First-principles data

When holes in Na2Mg(SeO4)2·2H2O in P-1 is calculated with HSE06 + spin-orbit coupling (remark: The holes are so heavy that they may hop rather than move in bands, which the calculation assumes), the maximum S²σ/τ at 300 K is 8.9 ×10¹⁰ W/(m K² s), the maximum S²σ/τ at 600 K is 11 ×10¹⁰ W/(m K² s) and the maximum S²σ/τ at 900 K is 11 ×10¹⁰ W/(m K² s).
When ordered In₀.₄Sc₀.₆N in C2/m (on the lattice of Y2Sc3N5) is calculated with GGA-PBEsol, the calculated energy gap is 1.13 eV.
We ran r2SCAN with HSE06 band edges on the Ge_{As} defect in chalcopyrite MgGeAs₂ (in the growth that favours it most) and found that its defect formation energy at the valence band maximum (q = +2) is 2.07 eV, its defect formation energy at the valence band maximum (q = +1) is 1.60 eV, its defect formation energy at the valence band maximum (q = 0) is 1.46 eV and its defect formation energy at the valence band maximum (q = -1) is 2.09 eV.
We ran the Bethe-Salpeter equation for an X-ray absorption spectrum (on r2SCAN's bands) on stillwellite-type PrGeBO₅ in P3₁ (remark: at one of O's 5 sites) and found that its σ_abs at the first O K-edge XAS peak (BSE) is 0.84 Mb.
When a-Ge₄₇As₈Se₄₅ is calculated with r2SCAN+rVV10 (remark: a learned potential made the glass), the average As Born effective charge Z* is -0.63 e, the average Ge Born effective charge Z* is 1.98 e and the average Se Born effective charge Z* is -1.94 e.
When Ta₂Mo₉ in C2/m is calculated with r²SCAN, the Drude plasma energy ħΩ_p is 6.40 eV, the root mean square (RMS) electron velocity on the Fermi surface is 7.31 ×10⁵ m/s, the interconnect figure of merit ρλ is 9.55 ×10⁻¹⁶ Ω m², the ω_p,min is 6.09 eV, the Drude plasma energy (maximum over directions) is 6.60 eV and the ρλ along the most favorable axis is 9.31 ×10⁻¹⁶ Ω m².
When LiEu₄B₃N₆ in Im3̄m is calculated with r²SCAN, the electron occupation of the 2p subshell per nitrogen atom is 4.1 and the nitrogen 2p band centre (filled states only, Fermi level at zero) is -5.06 eV.
We ran r²SCAN on Hf4AuC2 in Cmcm and found that its Drude plasma energy ħΩ_p is 3.31 eV, its root mean square (RMS) electron velocity on the Fermi surface is 4.25 ×10⁵ m/s, its interconnect figure of merit ρλ is 20.4 ×10⁻¹⁶ Ω m², its ω_p,min is 2.29 eV, its Drude plasma energy (maximum over directions) is 4.56 eV and its ρλ along the most favorable axis is 11.3 ×10⁻¹⁶ Ω m².
When Ca₅Sn₃ in I4/mcm is calculated with r²SCAN (remark: metallic, and in good metals electrons carry most of the heat), the K/μ is 1.38, the longitudinal wave speed c_L is 4.35 km/s, the S-wave velocity V_S is 2.64 km/s, the average speed of sound is 2.92 km/s, the Debye temperature (Θ_D) is 274 K and the minimum lattice contribution to the thermal conductivity is 0.53 W/m·K.
When the Cuᵢ defect in HfSi₂O₆ in C2/c is calculated with r²SCAN, the binding energy E_b of one inserted Cu atom is -3.79 eV, the relaxation volume of one Cu interstitial is 5.0 Å³ and the Cu-induced change in net cell magnetic moment (one atom added) is 1 μB.
We ran r²SCAN on CuAg₄Au₅ in P4/mmm and found that its bulk modulus is 132 GPa.
When HoCuPb in P6₃mc is calculated with HSE, the intrinsic electrical conductivity in the a direction divided by the relaxation time at 300 K is 130 ×10¹⁸ per Ω m s, the intrinsic electrical conductivity in the a direction divided by the relaxation time at 600 K is 130 ×10¹⁸ per Ω m s, the intrinsic electrical conductivity in the a direction divided by the relaxation time at 900 K is 130 ×10¹⁸ per Ω m s, the c-axis electrical conductivity per relaxation time σ/τ of the undoped material at 300 K is 49 ×10¹⁸ per Ω m s, the c-axis electrical conductivity per relaxation time σ/τ of the undoped material at 600 K is 50 ×10¹⁸ per Ω m s and the c-axis electrical conductivity per relaxation time σ/τ of the undoped material at 900 K is 51 ×10¹⁸ per Ω m s.